Computed values

CoMnSe4 (P2/m) was studied in r2SCAN+rVV10, where its volume of the unit cell (Z = 1) equals 115.5 Å³.
Within PET-OMAD-S (machine-learned potential), AuLaPdRh (Pmmm, #47) is found to have a unit cell volume of 73.80 Å³, a number of formula units Z of 1 and a volume per atom of 18.45 Å³.
Cd2Mg2SeTe3 (P3m1, #156) was studied in DFT-r2SCAN, where its unit cell volume equals 261.2 Å³ and its number of atoms in the cell equals 8.
Ba2Ir2S5 (P3, #143) was studied in DFT-r2SCAN, where its unit-cell volume equals 1342 Å³ and its number of atoms in the cell equals 54.
IrMgO6Sr (P312, #149) was studied in DFT-PBEsol, where its unit-cell volume (Z = 1) equals 123.5 Å³.
Ba7Mg2Mn3O20V2 (R-3m, #166) was studied in r2SCAN+U, where its unit-cell volume (hexagonal axes, 102 atoms) equals 1435 Å³.
Au3CsS2 (P-3m1, #164) was studied in DFT-r2SCAN, where its volume of the conventional unit cell equals 180.3 Å³ and its number of formula units Z equals 1.
P2S2 (P21/m) was studied in r2SCAN+D4, where its unit cell volume equals 194.9 Å³ and its number of formula units Z equals 2.
Within DFT (LDA), SiSn (F-43m) is found to have a cell volume V of 207.1 Å³ and a number of atoms in the cell of 8.
CsKH2I4 (I422) was studied in PET-MAD-S 1.6 (machine-learned potential), where its unit cell volume equals 621.8 Å³, its number of formula units Z equals 2 and its volume per atom equals 38.86 Å³.
Mo19Si5 (Pmmm, #47) was studied in DFT-r2SCAN, where its volume of the unit cell equals 355.4 Å³, its number of formula units Z equals 1 and its volume per atom equals 14.81 Å³.
Ba4GeP (P4/mmm, #123) was studied in HISS, where its unit cell volume equals 241.6 Å³ and its number of formula units Z equals 1.